With GGA-PBEsol, we obtain for hexagonal CuMgP (P6<sub>3</sub>mc) a bulk modulus K of 97 GPa. With DD-RSH-CAM, we obtain for a F-on-Se substitution in trigonal SSeW (P-3m1) a charge-state transition level (1+/0) referenced to the VBM of 0.49 eV and a donor ionization energy (1+/0) of 0.92 eV. With GGA-PBEsol, we obtain for rhombohedral RhY<sub>2</sub> (R-3m) (same cell size and shape as La<sub>2</sub>Rh) a lowest optical phonon frequency at Γ (imaginary shown as negative) of 122.6 1/cm. Calculations on free holes in cubic HfO<sub>8</sub>W<sub>2</sub> (P2<sub>1</sub>3) with r2SCAN + spin-orbit coupling (remark: The holes are so heavy that they may hop rather than move in bands, which the calculation assumes) yield a peak relaxation-time-normalized power factor at 300 K of 9.4 ×10¹⁰ W/(m K² s), a peak relaxation-time-normalized power factor at 600 K of 8.9 ×10¹⁰ W/(m K² s) and a peak relaxation-time-normalized power factor at 900 K of 7.6 ×10¹⁰ W/(m K² s). With HSE06, we obtain for orthorhombic Ba<sub>4</sub>S<sub>2</sub>Sb (Cmcm) a calculated direct band gap of 0.36 eV. Calculations on AgCoIn2Ni2 (Amm2) with GGA-PBEsol yield a ΔE<sub>f</sub> of 0.15 eV atom⁻¹. Calculations on tetragonal Al<sub>2</sub>InN<sub>3</sub> (I-4m2) (ε_[110] = -1.5%, uniaxial) with GGA-PBEsol yield a mean atomic volume of 11.9 Å3/atom. Calculations on orthorhombic CaCuIn<sub>2</sub> (Cmcm) with r²SCAN yield a width of the hyperbolic energy window of 0.00 eV, a CIELAB chroma of 3, a L* colour parameter of 82, an a* (redness/greenness) of -3, a CIE b* of 0.0 and a minimum ħω_p over polarizations of 4.22 eV. Calculations on Pd6Au5S (Immm) with r²SCAN yield a density of states at the Fermi level of 0.37 per eV per atom. With rVV10, we obtain for a two-dimensional (2D) nanosheet of monoclinic F<sub>2</sub>MnS<sub>6</sub> (C2/m) (2-layer) (remark: not the ground state) a VBM depth below vacuum of 5.24 eV. With r²SCAN, we obtain for monoclinic ordered Cs<sub>1.5</sub>K<sub>0.5</sub>AuAs<sub>0.5</sub>P<sub>0.5</sub> (Pm) a lowest optical phonon frequency at Γ (imaginary shown as negative) of 33.12 1/cm. With r²SCAN, we obtain for K$_2$LiAlCl$_6$ (Fm$\bar{3}$m) an average QTAIM atomic volume of K of 21.5 Å³, an average QTAIM atomic volume of Li of 3.7 Å³, an average QTAIM atomic volume of Al of 4.2 Å³ and an average QTAIM atomic volume of Cl of 30.1 Å³. With r²SCAN, we obtain for tetragonal In<sub>4</sub>Pt (I4/mmm) a N(E<sub>F</sub>) including spin-orbit coupling of 0.42 per eV per atom. Calculations on tetragonal Cs<sub>2</sub>F<sub>6</sub>KNi (I4/mmm) with r2SCAN+U yield a d ln μ/d ln V of the magnetic moment μ of 0.13 and a B of 41.1 GPa. With r²SCAN, we obtain for tetragonal Cu<sub>4</sub>PdSc<sub>5</sub> (P4/mmm) a reflectance (λ = 450 nm) of 27 %, a reflectance (λ = 550 nm) of 39 %, a reflectance (λ = 633 nm) of 50 % and a reflectance (λ = 650 nm) of 52 %. Calculations on tetragonal Be<sub>5</sub>P<sub>8</sub>Zn<sub>7</sub> (P-4m2) with r²SCAN yield a ΔE<sub>f</sub> of -0.26 eV atom⁻¹. Calculations on β-Al<sub>2</sub>O<sub>4</sub>Sr (P6<sub>3</sub>) (temp. 600 K) with r²SCAN yield a lattice thermal conductivity (k<sub>L</sub>) of 1.4 W m-1 K-1, an isotopically pure lattice thermal conductivity of 1.4 W m-1 K-1, a lattice thermal conductivity of a polycrystal with 100 nm grains of 1.4 W m-1 K-1, a thermal diffusivity due to phonons of 0.52 mm²/s, a constant-volume volumetric heat capacity ρc_v of 2.70 MJ/(m³ K) and a specific-heat-weighted anharmonic phonon linewidth in percent of frequency of 7.3. With r²SCAN, we obtain for rhombohedral AlCs<sub>2</sub>H<sub>6</sub>Na (R-3m) a calculated electronic band gap of 3.12 eV. Calculations on monoclinic CO<sub>3</sub>Rb<sub>2</sub> (P2<sub>1</sub>/c) with HSE06+D3 yield an a of 5.836 angstrom, a lattice parameter b of 10.100 angstrom, a c lattice constant of 7.098 angstrom and a β angle of 99.02 °. With r²SCAN, we obtain for monoclinic CuO<sub>6</sub>PtSr<sub>3</sub> (C2/c) a root-mean-square displacement of Sr along one axis at 0 K of 0.039 angstrom, a root-mean-square displacement of Cu along one axis at 0 K of 0.041 angstrom, a root-mean-square displacement of Pt along one axis at 0 K of 0.026 angstrom and a root-mean-square displacement of O along one axis at 0 K of 0.057 angstrom. With PET-MAD-S 1.6 (machine-learned potential), we obtain for MgHgTeSe (Pmm2) a highest Γ-point phonon frequency of the simulation cell of 269.7 1/cm and a ΔH<sub>mix</sub> relative to MgHgTe<sub>2</sub> (P-4m2) and MgHgSe<sub>2</sub> (P-4m2) of 14.08 meV per atom. With r²SCAN, we obtain for BiNF3 (C2/c) a ΔE<sub>f</sub> of -1.99 eV atom⁻¹. Calculations on ScAg8In2 (C2/m) with r²SCAN yield a Drude plasma energy ħΩ_p of 4.37 eV, a √⟨v_F²⟩ of 6.25 ×10⁵ m/s, an interconnect figure of merit ρλ of 17.4 ×10⁻¹⁶ Ω m², an ω<sub>p</sub>,min of 3.75 eV, a maximum plasma energy ħω_p of 4.77 eV and a ρλ product along the best axis of 15.2 ×10⁻¹⁶ Ω m². Calculations on a film of Ti<sub>4</sub>O<sub>5</sub>(101) (I4/m) on MoSe<sub>2</sub>(0001) (P6<sub>3</sub>/mmc) with r2SCAN+rVV10 (remark: this method failed a lab check: work of separation) yield a work per unit area to separate the interface into two free surfaces of 1.30 J/m2.